At the r2SCAN+U+rVV10 level, V(SO4)2 in C2/m (remark: without LO-TO splitting) shows a maximum zone-center phonon frequency (no LO-TO splitting) of 1365 1/cm.
According to SevenNet-l3i5 (machine-learned potential), Zn₃HgMg₂Se₆ in P3m1 (remark: without LO-TO splitting) has a maximum zone-center phonon frequency (no LO-TO splitting) of 296 1/cm.
According to PBEsol, RbTl2NbSe4 in I-42m (remark: without LO-TO splitting) has a maximum zone-center phonon frequency (no LO-TO splitting) of 313 1/cm.
According to r2SCAN+U, RhCoCa₃O₆ in P1̄ (remark: without LO-TO splitting) has a maximum zone-center phonon frequency (no LO-TO splitting) of 662 1/cm.
At the PBEsol level, VMoCr₂N₄ in P3m1 (ε_biax = +1.6% in the (0001) plane) (remark: without LO-TO splitting) shows a maximum zone-center phonon frequency (no LO-TO splitting) of 627 1/cm.
According to r2SCAN+U+rVV10, FeOF₃ in P1̄ (remark: without LO-TO splitting) has a maximum zone-center phonon frequency (no LO-TO splitting) of 1611 1/cm.
At the r²SCAN level, AlSc₂YS₆ in R3 (remark: without LO-TO splitting) shows a maximum zone-center phonon frequency (no LO-TO splitting) of 353 1/cm.
At the r2SCAN+rVV10 level, SrBa₈Sb₆ in R3̄ (remark: without LO-TO splitting) shows a maximum zone-center phonon frequency (no LO-TO splitting) of 119 1/cm.
According to r2SCAN+D3(BJ)-ATM, Al4CO4 in Cmc21 (-2% uniaxial strain along [010]) (remark: without LO-TO splitting) has a maximum zone-center phonon frequency (no LO-TO splitting) of 933 1/cm.
According to r2SCAN+rVV10, ZrP₂S₇ in Fddd (remark: without LO-TO splitting) has a maximum zone-center phonon frequency (no LO-TO splitting) of 636 1/cm.
According to PBEsol, CrRh2 in Pnma (remark: without LO-TO splitting) has a maximum zone-center phonon frequency (no LO-TO splitting) of 282 1/cm.
At the r²SCAN level, VCaAsO₆ in P3̄1c (remark: has imaginary modes; without LO-TO splitting) shows a maximum zone-center phonon frequency (no LO-TO splitting) of 736 1/cm.
At the r²SCAN level, AuRb₂Br in R3m (remark: without LO-TO splitting) shows a maximum zone-center phonon frequency (no LO-TO splitting) of 96 1/cm.
According to HSEsol, In2AlNAs2 in P3m1 (remark: without LO-TO splitting) has a maximum zone-center phonon frequency (no LO-TO splitting) of 704 1/cm.
According to PET-MAD-S 1.6 (machine-learned potential), In₃PAsBi in Imm2 (remark: without LO-TO splitting) has a maximum zone-center phonon frequency (no LO-TO splitting) of 285 1/cm.
According to CHGNet 0.3.0 (machine-learned potential), SnIn₂MgAs₄ in I4̄2m ((001) in-plane biaxial strain of +1.5%, no out-of-plane cell relaxation) (remark: without LO-TO splitting) has a maximum zone-center phonon frequency (no LO-TO splitting) of 214 1/cm.
At the HISS level, NbRh3 in Pm-3m (-3% biaxial strain in the (111) plane) (remark: without LO-TO splitting) shows a maximum zone-center phonon frequency (no LO-TO splitting) of 300 1/cm.
According to HSE06, ordered GaTe₀.₅Se₀.₅ in P4mm (remark: without LO-TO splitting) has a maximum zone-center phonon frequency (no LO-TO splitting) of 193 1/cm.
At the PBEsol level, Hg₄FeHf in F4̄3m (remark: without LO-TO splitting) shows a maximum zone-center phonon frequency (no LO-TO splitting) of 226 1/cm.
At the vdW-DF2 level, ordered Sr₀.₅Ca₀.₅Br in R3̄m (remark: without LO-TO splitting) shows a maximum zone-center phonon frequency (no LO-TO splitting) of 151 1/cm.
At the r2SCAN+U level, ScFeBa₂O₅ in P2₁/m (remark: without LO-TO splitting) shows a maximum zone-center phonon frequency (no LO-TO splitting) of 734 1/cm.
At the optB86b-vdW level, GaCo₃ in Fm3̄m (remark: doubtful: the run may have ended in a false, metastable or unconverged electronic or spin state; without LO-TO splitting) shows a maximum zone-center phonon frequency (no LO-TO splitting) of 261 1/cm.
According to PBEsol, HfNbCN in I4̄m2 (remark: without LO-TO splitting) has a maximum zone-center phonon frequency (no LO-TO splitting) of 657 1/cm.
At the Tersoff (force field) level, ordered Ge₀.₆₂₅Si₀.₃₇₅ in Pm (ε_biax = +1.2% in the (001) plane) (remark: without LO-TO splitting) shows a maximum zone-center phonon frequency (no LO-TO splitting) of 437 1/cm.